Within r2SCAN, LaHfCu₁₀ (Pmmm, orthorhombic) is found to have a volume-normalized absorption cross section of a small nanosphere in water (400–700 nm) of 23 μm²/μm³ and a volume-normalized absorption cross section of a small nanosphere in water (700–1350 nm) of 4.2 μm²/μm³.
Within r2SCAN, LaMgPdAg (R3m, rhombohedral) is found to have a volume-normalized absorption cross section of a small nanosphere in water (400–700 nm) of 28 μm²/μm³ and a volume-normalized absorption cross section of a small nanosphere in water (700–1350 nm) of 5.3 μm²/μm³.
Within r2SCAN, MgZrZn₁₇ (R3m, rhombohedral) is found to have a volume-normalized absorption cross section of a small nanosphere in water (400–700 nm) of 7.9 μm²/μm³ and a volume-normalized absorption cross section of a small nanosphere in water (700–1350 nm) of 3.3 μm²/μm³.
Mg₄In₅ (I4/mmm, tetragonal) was studied in r2SCAN, where its volume-normalized absorption cross section of a small nanosphere in water (400–700 nm) equals 4.0 μm²/μm³ and its volume-normalized absorption cross section of a small nanosphere in water (700–1350 nm) equals 1.1 μm²/μm³.
Y₂RhPd (Fm-3m, cubic) was studied in r2SCAN, where its volume-normalized absorption cross section of a small nanosphere in water (400–700 nm) equals 26 μm²/μm³ and its volume-normalized absorption cross section of a small nanosphere in water (700–1350 nm) equals 6.7 μm²/μm³.
Within r2SCAN, Au12Ge (Im-3) is found to have a volume-normalized absorption cross section of a small nanosphere in water (400–700 nm) of 21 μm²/μm³ and a volume-normalized absorption cross section of a small nanosphere in water (700–1350 nm) of 3.3 μm²/μm³.
Within r2SCAN+rVV10, La₂Ge₂Te (R-3m, rhombohedral) is found to have a volume-normalized absorption cross section of a small nanosphere in water (400–700 nm) of 20 μm²/μm³ and a volume-normalized absorption cross section of a small nanosphere in water (700–1350 nm) of 5.6 μm²/μm³.
Ca₈Pd₂Au₃ (Cmmm, orthorhombic) was studied in r2SCAN, where its volume-normalized absorption cross section of a small nanosphere in water (400–700 nm) equals 49 μm²/μm³ and its volume-normalized absorption cross section of a small nanosphere in water (700–1350 nm) equals 4.8 μm²/μm³.
BaMg₂Si (P4/nmm, tetragonal) was studied in r2SCAN, where its volume-normalized absorption cross section of a small nanosphere in water (400–700 nm) equals 13 μm²/μm³ and its volume-normalized absorption cross section of a small nanosphere in water (700–1350 nm) equals 5.8 μm²/μm³.
Within r2SCAN, Sc₂Co₃Ru (R-3m, rhombohedral) is found to have a volume-normalized absorption cross section of a small nanosphere in water (400–700 nm) of 13 μm²/μm³ and a volume-normalized absorption cross section of a small nanosphere in water (700–1350 nm) of 3.7 μm²/μm³.
Within r2SCAN+rVV10, CaLa₂YSb₄ (P2/m, monoclinic) is found to have a volume-normalized absorption cross section of a small nanosphere in water (400–700 nm) of 13 μm²/μm³ and a volume-normalized absorption cross section of a small nanosphere in water (700–1350 nm) of 9.8 μm²/μm³.
Ti₃SnO (Cmcm, orthorhombic) was studied in r2SCAN, where its volume-normalized absorption cross section of a small nanosphere in water (400–700 nm) equals 16 μm²/μm³ and its volume-normalized absorption cross section of a small nanosphere in water (700–1350 nm) equals 5.2 μm²/μm³.